Calculated properties

Formula, Space group, Functional, Result
BPt2Y, "P6222, hexagonal", r2SCAN, ρ (I ∥ a) at 300 K 100 μΩ-cm; resistivity ρ_c at T = 300 K 41 μΩ-cm
Mg2PtSr, "Cmcm, orthorhombic", r2SCAN, ρ (I ∥ a) at 300 K 22 μΩ-cm; 300 K resistivity in the b direction 28 μΩ-cm; resistivity ρ_c at T = 300 K 14 μΩ-cm
CuGa3Y2, "P3m1, trigonal", r2SCAN, ρ (I ∥ a) at 300 K 24 μΩ-cm; resistivity ρ_c at T = 300 K 100 μΩ-cm
RhSmZn, "Pnma, orthorhombic", r2SCAN, ρ (I ∥ a) at 300 K 30 μΩ-cm; 300 K resistivity in the b direction 22 μΩ-cm; resistivity ρ_c at T = 300 K 54 μΩ-cm
ZrAl3-type MgPd3, -, r2SCAN, ρ (I ∥ a) at 300 K 15 μΩ-cm; resistivity ρ_c at T = 300 K 29 μΩ-cm
MgPd2, "Pnma, orthorhombic", r2SCAN, ρ (I ∥ a) at 300 K 4.1 μΩ-cm; 300 K resistivity in the b direction 7.4 μΩ-cm; resistivity ρ_c at T = 300 K 4.2 μΩ-cm
B2Nb2Ti, "P4/mbm, tetragonal", r2SCAN, ρ (I ∥ a) at 300 K 22 μΩ-cm; resistivity ρ_c at T = 300 K 21 μΩ-cm
Bi3Se4, "R-3m, rhombohedral", PBEsol + SOC, ρ (I ∥ a) at 300 K 76 μΩ-cm; resistivity ρ_c at T = 300 K 140 μΩ-cm